Computed values

ScGaAl2O6 (space group Cm); r2SCAN; unit cell volume (20 atoms): 210.6 Å³
SnGe2SSe2 (space group P3m1); PBEsol; unit cell volume (6 atoms): 134.5 Å³
LuHOS (space group P21/m); r2SCAN; unit cell volume: 117.1 Å³; number of formula units Z: 2
SnGe4Si (space group Cm); r2SCAN; unit cell volume: 289.9 Å³; number of atoms in the cell: 12
TiNb2Si2C5 (space group P3m1); SevenNet-0 (machine-learned potential); unit cell volume: 124.4 Å³; number of atoms in the cell: 10; volume per atom: 12.44 Å³
SrCuGe (space group P63/mmc); r2SCAN; unit cell volume (Z = 2): 140.2 Å³
lead hydroxyiodide (Pb(OH)I) (space group C2/m); r2SCAN; unit cell volume (Z = 4): 355.8 Å³
RuPt (space group P4/mmm); PBEsol; unit cell volume (2 atoms): 28.24 Å³
Zr3Co3Zn (space group Cmcm); r2SCAN; unit cell volume (Z = 4): 441.6 Å³
Li3Ag3Sb2O8 (space group R3); r2SCAN; unit cell volume (hexagonal axes, 48 atoms): 636.8 Å³
Ni2Ga2Sn (space group P-3m1); r2SCAN; unit cell volume (Z = 1): 75.87 Å³
Ga3P2As (space group I-4m2); GFN1-xTB (tight binding); unit cell volume: 275.4 Å³; number of formula units Z: 2
Mg4RhAu (space group P4/mmm); PBEsol; unit cell volume (Z = 1): 105.3 Å³
Ca2Ni5Zn5 (space group P-3m1); RPBE; unit cell volume (Z = 1): 188.9 Å³; volume per atom: 15.74 Å³
Cd2Zn3Al (space group R-3m); N12; unit cell volume (hexagonal axes): 318.6 Å³; number of formula units Z: 3
CdZnTe2 (space group R3m); Stillinger-Weber (force field); unit cell volume (hexagonal axes): 372.2 Å³; number of formula units Z: 3
Sr2RuAlO6 (space group Fm-3m); r2SCAN (remark: not the ground state); unit cell volume (Z = 4): 456.6 Å³
Nb2CS MAX phase; r2SCAN; unit cell volume (8 atoms): 110.5 Å³
Sc2FeCo3 (space group R-3m); r2SCAN; unit cell volume (hexagonal axes): 250.2 Å³; number of atoms in the cell: 18; volume per atom: 13.90 Å³
ScTaB4 (space group Pbam); r2SCAN; unit cell volume (24 atoms): 245.3 Å³
MgSn7O8 (space group R3m); PBE; unit cell volume (hexagonal axes): 982.9 Å³; number of atoms in the cell: 48
SrB2PtO6 (space group R-3); MACE-MPA-0 (machine-learned potential); unit cell volume (hexagonal axes, Z = 3): 355.0 Å³; volume per atom: 11.83 Å³
InSc2Al2N5 (space group C2/m); PET-OMAD-S (machine-learned potential); unit cell volume: 206.1 Å³; number of formula units Z: 2; volume per atom: 10.30 Å³
PtGe2 (space group Fm-3m); MACE-MPA-0 (machine-learned potential); unit cell volume: 223.6 Å³; number of atoms in the cell: 12; volume per atom: 18.63 Å³